Simulation summary

SrMg2Bi2 (space group P-3m1), electrons by HSE06 + spin-orbit coupling → maximum PF/τ at room temperature with a Seebeck coefficient of at least 100 μV/K in magnitude 16 ×10¹⁰ W/(m K² s)